1T-S2V
functional: r2SCAN+rVV10
d ln μ/d ln V of the magnetic moment μ: 0.63